Task: estimate the r2SCAN+rVV10 result for a cubic TiW(100) [bcc (100)]/cubic KBr(100) stack.
Answer: minimum interfacial distance 2.81 angstrom and potential step due to the interface dipole 2.05 eV

Task: estimate the r2SCAN+U shifted to the HSE06 gap result for O6 Rb3 Sr2 U1 (C2/m, no. 12).
Answer: n(0) 1.81, ε_∞ 3.28, n at 589 nm 1.84, long-wavelength birefringence 0.038, birefringence at 589 nm 0.040 and ν_d 37

Q: What does hybrid DFT (HSE06) give for Al1 Ga1 N1 P1 (Pmn2_1, no. 31)?
A: The enthalpy of formation is -0.5 eV atom⁻¹.

Q: What does r2SCAN+rVV10 give for SrCo3B2 (P6/mmm)?
A: The electronic DOS in a window of about ±0.4 eV centered on the Fermi energy is 0.391 states/eV per atom.

Task: estimate the DFT (r2SCAN) result for Ga1 La2 Pd5 (I4mm, no. 107).
Answer: ρλ product along the least favorable axis 43.2 ×10⁻¹⁶ Ω m²

Task: estimate the DFT (r2SCAN) result for As1 B4 P1 Sb2 (R3m, no. 160) (-0.5% uniaxial strain parallel to [11-20]).
Answer: strain energy 0.313 meV per atom and σ_uniaxial (tensile > 0) -1.316 GPa

Task: estimate the DFT (r2SCAN) result for H1 Ru1 (Fm-3m, no. 225).
Answer: volume per atom 8 Å³ per atom

Task: estimate the PET-OMat-S (machine-learned potential) result for Hf9 Nb1 O3 Ta2 (P-3m1, no. 164) (-2.25% uniaxial strain parallel to [0001]).
Answer: strain energy 6.511 meV per atom and σ_uniaxial (tensile > 0) -5.260 GPa

Task: estimate the DFT (r2SCAN) result for ordered Zr0.5Ti0.5N(10-14) (R-3m, no. 166) (ZrTiN2-terminated, with ZrTiN2 beneath).
Answer: electron work function 2.4 eV

Q: What does DFT (r2SCAN) give for cubic Laves phase ZrMo2?
A: The elastic modulus c11 is 266 GPa, the elastic modulus c12 is 161 GPa and the elastic modulus c44 is 66.6 GPa.

Task: estimate the r2SCAN+U result for O7 Si2 V2 (Fd-3m, no. 227).
Answer: Curie transition temperature 21 K, mean-field ordering temperature 40 K, Curie-Weiss temperature θ_CW 40 K, magnon bandwidth 15 meV, D_sw 9.8 meV Å² and micromagnetic exchange stiffness 0.16 pJ/m

Q: What does hybrid DFT (HSE06) give for F3 Mn2 O1 (Pnma, no. 62)?
A: The calculated min. direct gap is 2.76 eV.

Task: estimate the DFT-PBEsol result for F6 Hf1 Na2 (P-62m, no. 189) (remark: without LO-TO splitting).
Answer: highest optical phonon frequency at Γ 503 cm⁻¹

Q: What does MACE-MPA-0 (machine-learned potential) give for substitutional Cd on the Au site (Cd_Au) in As2 Au3 K3 (R-3m, no. 166) (sublattice concentration 1/12)?
A: The substitution energy E_sub is 0.4 eV.

Task: estimate the G₀W₀@r2SCAN result for rhombohedral CsGeBr3 (geometry: r2SCAN-rVV10).
Answer: calculated min. direct gap 2.24 eV

Q: What does r2SCAN+U give for MgNi2O4 (Cm)?
A: The effective density of states for holes at T = 300 K is 6.2e+19 per cm³, the VB1–VB2 splitting in the spin channel of the VBM is 0.04 eV and the separation of the valence-band edges of the two spin channels is 1.11 eV.

Task: estimate the DFT (r2SCAN) result for Y3RuO6 (R-3).
Answer: ab-plane effective electron mass 7.5 m_e and m_e* along c 8.7 m_e

Q: What does DFT-PBEsol give for Cu5 Pd1 Ti2 (I4/mmm, no. 139)?
A: The electronic DOS in a window of about ±0.4 eV centered on the Fermi energy is 1.351 states/eV per atom, the spin polarization near the Fermi level is 8.51 %, the G_VRH is 36.89 GPa, the polycrystalline Young's modulus (Hill) is 102.6 GPa, the highest Γ-point phonon frequency of the simulation cell is 243.1 cm⁻¹ and the maximum site-projected spin moment is 0.329 Bohr magnetons.

Q: What does r2SCAN+rVV10 with HSE06 band edges give for hexagonal AlN(10-10)/trigonal Rb2PtC2(11-20), lattice match 2?
A: The hole barrier from AlN into Rb2PtC2 is -2.04 eV and the electron barrier from Rb2PtC2 into AlN is 2.11 eV.

Task: estimate the r2SCAN+U result for Mg1 Mo1 Nb1 O6 (P4_2nm, no. 102).
Answer: average QTAIM charge of Mg 1.77 e, average QTAIM charge of Nb 2.91 e, average QTAIM charge of Mo 2.70 e and average QTAIM charge of O -1.23 e

Q: What does r2SCAN+rVV10 give for Cl4 Fr5 H1 (Immm, no. 71)?
A: The electron density-of-states effective mass is 0.83 m_e, the N_C (300 K) is 1.9e+19 per cm³, the ΔE to next CB is 0.38 eV, the hole effective mass m_h* is 2.6 m_e, the density of states effective mass of holes is 4.1 m_e and the effective density of states for holes at T = 300 K is 2.1e+20 per cm³.

Q: What does r2SCAN+rVV10 give for Ba1 Gd2 S4 (Pnma, no. 62)?
A: The B/G is 1.87, the longitudinal sound velocity is 4.45 km/s, the sound velocity v_T (shear mode) is 2.49 km/s, the v_m is 2.77 km/s, the θ_D is 278 K and the theoretical minimum κ_L is 0.60 W m⁻¹ K⁻¹.

Task: estimate the DFT (r2SCAN) result for La2Mg4RhPt (Amm2).
Answer: Pt 5d orbital occupancy per atom 9.2 and Pt 5d-band center vs. E_F (occupied states) -3.47 eV

Q: What does HLE17 give for Fe1 Si2 V2 (P4/mbm, no. 127)?
A: The total magnetic moment per atom is 0.8 μB per atom.